Calculations on Mo2SbAs3O12 (Pm) with phonons at Γ and the response to a field (r²SCAN) yield a static dielectric constant εs (AMSET input) of 12.1 and an effective energy of the polar optical phonons of 73 meV.